crystal; symmetry; case; functional; remark; result
Heusler Fe2VAl; -; hole carriers; r2SCAN + spin-orbit coupling; The undoped crystal's own electrons and holes change the coefficient by 10 μV/K or more up to 10¹⁹ per cm³ at 300 K, up to 10²⁰ at 600 K and up to 10²⁰ at 900 K, and the second set's often at heavier doping and lower temperature too. Those values, of which some even have their sign reversed, hang on the gap, and on giving electrons and holes the same relaxation time; "300 K Seebeck coefficient when doped to 1e+18 carriers per cubic centimeter -57 μV K⁻¹; 300 K Seebeck coefficient when doped to 1e+19 carriers per cubic centimeter 282 μV K⁻¹; 300 K Seebeck coefficient when doped to 1e+20 carriers per cubic centimeter 178 μV K⁻¹; 300 K Seebeck coefficient when doped to 1e+21 carriers per cubic centimeter 62 μV K⁻¹"
K5CuO2Te; P4/mmm; -; PBEsol; doubtful; "mean high-frequency relative permittivity 3.459; average lattice thermal conductivity at room temperature 1.498 W/(m K); κ_L (⊥ c, 300 K) 1.550 W/(m K); c-axis component of the lattice thermal conductivity tensor at room temperature 1.395 W/(m K); orientation-averaged phonon thermal conductivity at room temperature for isotopically pure material 1.506 W/(m K); n_avg (long-wavelength limit, mean over directions) 1.860"
Gd4RuCd; F-43m; -; r2SCAN; -; bulk modulus B 57 GPa
W4Ag; I4/mmm; -; PBEsol; -; electrical resistivity at 300 K 90.8 micro-ohm cm
La2MoO6; P21/c; -; r2SCAN; -; "modulus of the molybdenum nuclear quadrupole coupling e²Qq/h 1.85 MHz; max. NQR freq. (Mo) 0.534 MHz"
ZrSi2O6; C2/c; N_O, site 8f at 0.12 0.06 0.64, in the growth that favours it most; r2SCAN with HSE06 band edges; -; ΔH_f (E_F = E_VBM + E_g/2) 1.78 eV
Pd4Se; P-421c; +3.6% uniaxial strain along [001], other dimensions held; LAK; -; DOS near E_F (about ±0.2 eV) 0.484 states/eV per atom
Rb2MoO2F4; Ama2; -; r2SCAN; -; "modulus of the oxygen nuclear quadrupole coupling e²Qq/h 3.57 MHz; max. NQR freq. (O) 1.06 MHz"
LiMgAlH6; P321; -; r2SCAN; -; "position of the hole polaron level relative to the valence band edge 2.04 eV; self-trapping energy E_ST of a hole 0.516 eV"
D019 Ti3Sn; P63/mmc; -; HSE06; -; volume 17.6 A^3/atom
TmAl3(BO3)4; R32; -; r2SCAN; -; "2p-projected electron count per O site in the occupied bands 5.0; centre of gravity of the occupied O 2p states with respect to the top of the valence band -2.96 eV"
C38H36; P-1; -; r2SCAN+rVV10 shifted to the HSE06 gap; -; "long-wavelength refractive index 2.17; high-frequency dielectric constant 4.70; birefringence Δn at long wavelengths 1.156; birefringence at 589 nm 2.112; E_onset (direct absorption, α = 1/μm) 1.89 eV; computed offset of the absorption onset above the band gap 0.20 eV"
In5Ga6; C2/m; -; r2SCAN; -; "interband imaginary permittivity ε″ at 0.5 eV 240; interband imaginary permittivity ε″ at 0.75 eV 157; interband imaginary permittivity ε″ at 1 eV 105; interband imaginary permittivity ε″ at 1.25 eV 69; interband imaginary permittivity ε″ at 1.5 eV 46; interband imaginary permittivity ε″ at 2 eV 24"
Ag5Pb2O6; P-31m; (10-10) slab, top layer Ag3O2, then Pb and, on the other side, top layer Pb, then 2 O; r2SCAN; -; "mean surface energy γ 0.53 J m-2; average isotropic surface stress (positive = tensile) 0.7 N/m"
amorphous Sn6Ge28Te45Se21 (at.%); -; -; r2SCAN+rVV10; a learned potential made the glass; material density 5.24 g/cc
chalcopyrite BeSnAs2; -; -; r2SCAN with spin-orbit coupling; -; valley splitting at the valence band maximum (r2SCAN) 0.000 meV